DFT results

Compound & Space group & Functional & Result \\
\hline
Li2Tl2Se3S & C2 & r2SCAN+rVV10 & m_e* (21° from [101]) 0.30 m₀; electron mass transverse to that direction 0.23 m₀ \\
KHo(SO4)2·H2O & P21/c & r²SCAN & electron effective mass along [010] 0.57 m₀; electron effective mass along [001] 0.57 m₀; electron effective mass perpendicular to the bc plane 0.59 m₀ \\
K2LiTiP2 & Ibam & r²SCAN & electron effective mass along [001] 0.50 m₀; electron effective mass along [010] 46 m₀ \\
Cr4V2O9 & P-3c1 & r2SCAN+U & electron mass m* in the basal (ab) plane 7.0 m₀; electron effective mass along [001] 48 m₀ \\
CaMnOS & Cmc21 & r²SCAN & electron effective mass along the a axis 0.70 m₀; electron effective mass along [001] 2.2 m₀; electron effective mass along [010] 4.4 m₀ \\
RaSrTe2 & R-3m & r2SCAN+rVV10 & electron mass m* in the basal (ab) plane 0.39 m₀; electron effective mass along [001] 0.38 m₀ \\
PbZnP2O7 & P2_1/c & r²SCAN & effective electron mass at 7° to the a direction 0.80 m₀; electron effective mass at 7° from c* 1.2 m₀; electron effective mass along [010] 1.7 m₀ \\
cesium orthoborate & Pbam & r²SCAN & electron effective mass along [001] 0.46 m₀; electron effective mass along [010] 0.49 m₀; electron effective mass along the a axis 0.53 m₀ \\
CsPuSnSe3 & P21/m & r2SCAN+rVV10 & electron effective mass along [010] 2.1 m₀; m_e* (4° from [101]) 8.0 m₀ \\
GdTbAg2Te4 & Cmm2 & r2SCAN+rVV10 & electron effective mass along [001] 0.48 m₀; electron effective mass along [010] 0.59 m₀; electron effective mass along the a axis 0.71 m₀ \\
ordered Hf0.5Zr0.5O2 & Cmmm & r²SCAN & electron effective mass along the a axis 0.62 m₀; electron effective mass along [001] 0.72 m₀; electron effective mass along [010] 13 m₀ \\
CrVO2Cl2 & Pmm2 & r2SCAN+U+rVV10 & electron effective mass along [010] 3.5 m₀; electron effective mass along the a axis 3.6 m₀; electron effective mass along [001] 32 m₀ \\
La3YSe6 & Pnnm & r2SCAN+rVV10 & electron effective mass along [001] 0.35 m₀; electron effective mass along [010] 0.59 m₀; electron effective mass along the a axis 0.63 m₀ \\
Sr2ZrVO6 & P-1 & r2SCAN+U & m_e* (5° from [110]) 0.77 m₀; electron effective mass at 5° from c* 0.78 m₀ \\
KBeScS3 & Cmcm & r²SCAN & electron effective mass along the a axis 0.40 m₀; electron effective mass along [001] 1.5 m₀; electron effective mass along [010] 2.6 m₀ \\
Ba(VO)2(PO4)2 & P21/c & r2SCAN+U & m_e* (17° from [101]) 15 m₀; electron effective mass along [010] 24 m₀ \\